First-principles data

| formula | symmetry | system | method | remark | result |
|---|---|---|---|---|---|
| orthorhombic Pd5Pt | Cmmm | - | DFT-r2SCAN | - | net magnetic moment μ 0.4 Bohr magnetons per atom |
| PuOF | P4/nmm | - | DFT-r2SCAN | - | NN Pu–O separation 2.34 Å; NN Pu–F separation 2.57 Å |
| orthorhombic KBi2CuS4 | Cmc2_1 | point defect F_{S}, at (0, 0.43, 0.01) on Wyckoff site 4a, growth optimized to form this defect | r²SCAN with HSE06 band edges | - | formation energy with the Fermi level at midgap 0.62 eV |
| tetragonal BaNdCuO2(BO3) | P4bm | - | DFT-HSE06 | - | ε_inf 4.03; index of refraction (n) 2.01; birefringence δ 0.139; reflectivity below the band gap 0.112; optical polarizability 13.7 Å³ per formula unit |
| orthorhombic TaVC | Pnma | partner: sapphire(0001) | DFT-r2SCAN | - | r2SCAN work of adhesion W_ad to α-Al₂O₃(0001) 1.92 J/m2; wetting ratio on sapphire(0001) (r2SCAN) 0.28; interface energy γ_int on (0001) sapphire from r²SCAN 3.38 J/m2 |
| hexagonal RbY2TlS4 | P-6m2 | fixed RbY2TlSe4 cell | DFT-HSE06 | - | calculated electronic band gap 2.8 eV |
| monoclinic BaRhBi | C2/m | - | r²SCAN+rVV10 | - | formation energy from the elements -0.7 eV atom⁻¹ |
| Co21Ga2B6 | Fm-3m | (111) surface, ending in Co over Ga | DFT-r2SCAN | - | E_vac − E_F 4.8 eV |
| hexagonal LiMg4Os2H13 | P6_3/mmc | point defect Os_{i} | DD-RSH-CAM | - | charge-state transition level (3+/4+) referenced to the VBM 1.25 eV; charge-state transition level (3+/4+) under the CBM 4.56 eV; charge-state transition level (2+/3+) referenced to the VBM 1.27 eV; charge-state transition level (2+/3+) under the CBM 4.54 eV; charge-state transition level (0/2+) referenced to the VBM 3.29 eV; charge-state transition level (0/2+) under the CBM 2.52 eV |
| monoclinic ZrV2Se4 | Cm | - | r²SCAN and PBEsol+U | - | square of the largest thickness-shear coupling factor k 1.4 %; largest effective e_31 of a substrate-clamped film 0.44 C m⁻²; energy-harvesting figure of merit FOM_max 1.2 GPa |
| orthorhombic BeGeO3 | Cmcm | - | DFT-r2SCAN | - | cell volume per atom 9 Å³ per atom |
| Zn2PtO4 | P4322 | - | DFT-r2SCAN | - | NN Zn–O separation 1.97 Å; NN Pt–O separation 2.01 Å |
| Bi6GeTe10 | R-3m | - | r²SCAN+rVV10 | - | highest long-wavelength LO phonon frequency ω_LO 152 1/cm; average phonon wavenumber 83 1/cm; θ_D (from mean phonon frequency) 160 K; specific isochoric heat capacity c_v at T = 298 K 0.160 kJ/(kg K) |
| tetragonal Ba3RhO5 | P4/mbm | - | r²SCAN + SOC | - | μ₀M_spin 0.22 T |
| orthorhombic Dy3NS3 | Pnma | - | DFT-r2SCAN | 4f levels left out | pressure derivative of the band gap -62.8 meV/GPa; calculated hydrostatic deformation potential of the gap (dE_g/dlnV) 4.63 eV; calculated slope of the minimum direct gap vs. ln(V/V_0) 4.63 eV; bulk modulus 73.7 GPa |
| hexagonal LaPdTl | P-62m | (10-10) slab, top layer Tl, then Pd | DFT-r2SCAN | - | E_vac − E_F 3.9 eV |